Q: What does r2SCAN with spin–orbit coupling give for Pd5Pt4Au (P4/mmm)?
A: The orbital contribution to the Au magnetic moment with spins oriented along the c axis is 0.006 μ_B and the mL(Au) with spins along the a direction is 0.010 μ_B.

Q: What does r2SCAN with spin–orbit coupling give for Fe₃Co₄Ge (#123)?
A: The orbital contribution to the Co magnetic moment with spins oriented along the c axis is 0.051 μ_B and the mL(Co) with spins along the a direction is 0.051 μ_B.

Q: What does r2SCAN with spin–orbit coupling give for Fe₂Sb (#129)?
A: The orbital contribution to the Sb magnetic moment with spins oriented along the c axis is 0.003 μ_B and the mL(Sb) with spins along the a direction is 0.004 μ_B.

Q: What does r2SCAN with spin–orbit coupling give for VNiZn (Pmmn)?
A: The mL(V) with spins along the a direction is -0.004 μ_B and the m_orb(V) for M ∥ b is -0.002 μ_B.

Task: estimate the r2SCAN with spin–orbit coupling result for Hf2CoP2 (P63/mmc).
Answer: μ_orb of Co (spins ∥ [120]) 0.063 μ_B

Task: estimate the r2SCAN with spin–orbit coupling result for CrRhPt₁₄ (#123).
Answer: orbital contribution to the Cr magnetic moment with spins oriented along the c axis 0.110 μ_B, orbital contribution to the Rh magnetic moment with spins oriented along the c axis -0.003 μ_B, μ_orb of Cr (spins ∥ [110]) 0.140 μ_B and μ_orb of Rh (spins ∥ [110]) -0.005 μ_B

Q: What does r2SCAN with spin–orbit coupling give for TaFeNiPt (#47)?
A: The m_orb(Ta) for M ∥ b is -0.013 μ_B, the orbital contribution to the Ta magnetic moment with spins oriented along the c axis is -0.029 μ_B and the orbital contribution to the Fe magnetic moment with spins oriented along the c axis is 0.077 μ_B.

Q: What does r2SCAN with spin–orbit coupling give for VCrFe₁₄ (#65)?
A: The mL(V) with spins along the a direction is -0.025 μ_B and the orbital contribution to the V magnetic moment with spins oriented along the c axis is -0.024 μ_B.

Task: estimate the r2SCAN with spin–orbit coupling result for pyroxene NaMnGe₂O₆.
Answer: m_orb(Mn) for M ∥ [0.26 0 1] -0.027 μ_B

Q: What does r2SCAN with spin–orbit coupling give for Pt₂CrAl (#123)?
A: The orbital contribution to the Cr magnetic moment with spins oriented along the c axis is 0.044 μ_B.

Task: estimate the r2SCAN with spin–orbit coupling result for MgMn2AuN (P4/mmm).
Answer: mL(Mn) with spins along the a direction -0.007 μ_B

Q: What does r2SCAN with spin–orbit coupling give for Zr₄VZn₃ (#123)?
A: The orbital contribution to the V magnetic moment with spins oriented along the c axis is -0.045 μ_B and the mL(V) with spins along the a direction is -0.038 μ_B.